Simulation summary

Ca2LaCu2 [P4/mbm, #127] by r2SCAN → E_hull 63 meV atom⁻¹, cohesive energy 3.23 eV atom⁻¹, DOS at E_F 0.77 per eV per atom, γ_band 9.05 mJ/(mol K²), crystal density 4.34 g cm⁻³
wurtzite AlSb [P6_3mc, #186] by r2SCAN+rVV10 → heat capacity at constant volume (50 K) 15.0 J/(mol K), heat capacity at constant volume (100 K) 27.4 J/(mol K), heat capacity at constant volume (200 K) 40.8 J/(mol K), heat capacity at constant volume (298 K) 45.4 J/(mol K), heat capacity at constant volume (600 K) 48.6 J/(mol K), heat capacity at constant volume (1000 K) 49.4 J/(mol K); vs lab value: AlSb (F-43m): heat capacity = 11.07 cal/(mol K) (298 K)